Crystal & Symmetry & System & Method & Remark & Result \\
\hline
Ba3YbInS6 & R-3c & - & r2SCAN+rVV10 & - & field gradient Vzz (Ba) 4.45 ×10²¹ V/m²; field gradient's asymmetry (Ba) 0.05; quadrupole coupling size (Ba) 25.4 MHz; highest NQR line (Ba) 12.7 MHz; field gradient Vzz (In) -1.68 ×10²¹ V/m²; field gradient's asymmetry (In) 0.19 \\
LuTiSbO6 & P312 & - & r2SCAN+D3(BJ) & - & lowest optical phonon at the zone centre (negative if imaginary) 103.5 cm⁻¹; mean electronic relative permittivity 4.423; long-wavelength refractive index (mean over directions) 2.103; birefringence (extraordinary less ordinary index) -0.215 \\
Nb6MoZn & I4/mmm & - & r²SCAN & - & unscreened plasma energy of free electrons 4.83 eV; least unscreened plasma energy over polarisations 4.28 eV; lowest plasmon 11.73 eV; plasmonic quality −ε1/ε2 at 633 nm 0.49; sunlight absorbed by an opaque piece 32 %; daylight through a 10 nm film 17 % \\
Ta3Nb3Pt2 & R32 & - & r²SCAN & doubtful & resistivity from phonons at 300 K (in the basal plane) 233.5 μΩ cm; resistivity from phonons at 300 K (along c) 203.7 μΩ cm; electron-phonon coupling constant λ 1.143; electrons' mean free path at 300 K 1.130 nm \\
Hg3Te2Cl2 & I2_13 & - & r2SCAN+rVV10 & - & field gradient Vzz (Te) -11.1 ×10²¹ V/m²; field gradient's asymmetry (Te) 0.00; field gradient Vzz (Cl) -2.53 ×10²¹ V/m²; field gradient's asymmetry (Cl) 0.00; quadrupole coupling size (Cl) 4.99 MHz; highest NQR line (Cl) 2.49 MHz \\
BaCaGe & Pnma & mobile holes (h⁺) & HSE06 + spin-orbit coupling & - & highest power factor over relaxation time (300 K) 9.6 ×10¹⁰ W/(m K² s); highest power factor over relaxation time (600 K) 20 ×10¹⁰ W/(m K² s); highest power factor over relaxation time (900 K) 29 ×10¹⁰ W/(m K² s) \\
InBO2 & R-3 & - & r²SCAN & - & magnetic moment 0.00 μB/atom \\
CaCu2O4 & I4_1/amd & - & r²SCAN & - & gap slope with pressure -27.7 meV/GPa; calculated gap slope with log volume 1.01 eV; calculated least direct gap slope with log volume 1.41 eV; hydrostatic bulk modulus 36.6 GPa \\